Calculated properties

Crystal  Symmetry  Method  Result
TiTaSi  Fmmm  r²SCAN  volume of the unit cell (24 atoms) 377.5 Å³
HfZrNb2Si2  I4mm  PET-OMAD-S (machine-learned potential)  volume of the unit cell (12 atoms) 210.7 Å³
potassium nickel palladium sulfide (K$_4$NiPdS$_4$)  C2/m  HSE  volume of the unit cell 473.4 Å³; number of atoms in the cell 20
SnZrS$_2$Se$_2$  P3m1  PBE+D3(BJ)  volume of the unit cell 143.1 Å³; number of atoms in the cell 6
indium gallium aluminum antimonide (InGaAlSb$_3$)  Cm  GGA-PBEsol  volume of the unit cell 367.6 Å³; number of formula units Z 2
Al$_5$N$_3$O$_3$  Pmm2  GGA-PBEsol  volume of the unit cell (Z = 1) 124.8 Å³
HfGeO$_4$  Cmmm  GGA-PBEsol  volume of the unit cell (Z = 2) 131.1 Å³
titanium manganese iridium germanide (TiMnIrGe)  F$\bar{4}$3m  MACE-MPA-0+D3(BJ) (machine-learned potential)  volume of the unit cell 215.0 Å³; number of atoms in the cell 16; volume per atom 13.44 Å³
MgLiSbO$_4$  Imma  HSE  volume of the unit cell (28 atoms) 317.0 Å³
27H-SiC  P3m1  r²SCAN+D3(BJ)-ATM  volume of the unit cell (54 atoms) 553.9 Å³
PdBaAs$_2$O$_7$  C2/m  r²SCAN+rVV10  volume of the unit cell (44 atoms) 685.1 Å³
Ti-Ta-Rh compound Ti$_3$TaRh  C2/m  r²SCAN  volume of the unit cell 323.4 Å³; number of formula units Z 4